Computed values

compound	space group	functional	conventional cell volume [Å³]	number of atoms in the cell
NiCuAl	Cmcm, orthorhombic	DFT (r2SCAN)	140.8	12